DFT results

Within DFT-PBEsol, CaMgTe2 (No. 166) (remark: without LO-TO splitting) is found to have a highest optical phonon frequency at Γ of 246 cm⁻¹.
Within r2SCAN+U, SrV3O7 (No. 62) (remark: without LO-TO splitting) is found to have a highest optical phonon frequency at Γ of 1059 cm⁻¹.
Hf2Pt2ZnHg (No. 12) was studied in DFT-PBEsol (remark: without LO-TO splitting), where its highest optical phonon frequency at Γ equals 203 cm⁻¹.
Within r2SCAN+U, BaYFe4O7 (No. 5) (remark: has imaginary modes; without LO-TO splitting) is found to have a highest optical phonon frequency at Γ of 640 cm⁻¹.